Calculated properties

Within r2SCAN, hexagonal Co3Ru [P-6m2] is found to have a thermal pressure at 300 K (a) of 8.8 MPa/K, a thermal pressure at 300 K (b) of 8.8 MPa/K and a thermal pressure at 300 K (c) of 11.3 MPa/K.
Within r2SCAN, tetragonal O5SiSr3 [P4/ncc] is found to have a thermal pressure at 300 K (a) of 1.7 MPa/K, a thermal pressure at 300 K (b) of 1.7 MPa/K and a thermal pressure at 300 K (c) of 1.9 MPa/K.